Simulation summary

compound; symmetry; functional; result
KPb2PCl2; No. 187; PET-MAD-S 1.6 (machine-learned potential); unit cell volume (Z = 1) 173.7 Å³
BaFeBO4; No. 173; r²SCAN+U+rVV10; unit cell volume (Z = 2) 185.5 Å³
CsNiO2; No. 64; r²SCAN+U; "unit cell volume 1311 Å³; number of formula units Z 16"
Li3CuZn2Te3Se; No. 36; HSE06 hybrid DFT; unit cell volume (Z = 4) 928.8 Å³
Ni6CuZn; No. 187; r2SCAN meta-GGA; "unit cell volume 86.96 Å³; number of atoms in the cell 8"
InAlS3; No. 36; rVV10; "unit cell volume (Z = 4) 459.0 Å³; volume per atom 22.95 Å³"
Hf3SnS8; No. 3; MACE-MPA-0 (machine-learned potential); "unit cell volume 263.8 Å³; number of formula units Z 1; volume per atom 21.98 Å³"
LiFeSe2; Pna21; r²SCAN+rVV10; "unit cell volume 364.6 Å³; number of formula units Z 4"
HgGe2SnS4; No. 65; DFT (PBEsol); "unit cell volume 329.2 Å³; number of formula units Z 2"
Cu3Au-type Nb3Si; -; DFT (PBEsol); "unit cell volume 65.18 Å³; number of atoms in the cell 4"
MgB2S4; No. 87; DFT (PBEsol); "unit cell volume 235.2 Å³; number of atoms in the cell 14"
half-Heusler MnPtSb; -; DFT (PBEsol); "unit cell volume 231.6 Å³; number of atoms in the cell 12; volume per atom 19.30 Å³"